Q: What does PBE give for distrontium iridium tetroxide (I4/mmm, #139)?
A: The unit cell volume is 199.5 Å³ and the number of formula units Z is 2.

Task: estimate the PBEsol result for ordered PbS0.5Te0.5 (R-3m, #166).
Answer: cell volume V (hexagonal axes) 351.7 Å³ and number of atoms in the cell 12

Q: What does MACE-MPA-0 (machine-learned potential) give for rutile nickel difluoride (P42/mnm, #136) (remark: not the ground state)?
A: The volume of the conventional unit cell is 68.01 Å³ and the number of formula units Z is 2.

Q: What does LDA give for ordered Sr0.5Ca0.5Ag (Amm2, #38)?
A: The unit cell volume is 213.0 Å³, the number of atoms in the cell is 8 and the volume per atom is 26.62 Å³.